Calculated properties

Q: What does r²SCAN give for BaAg2Zn3 (space group No. 191)?
A: The shear modulus of elasticity is 20 GPa and the Young's modulus is 53 GPa.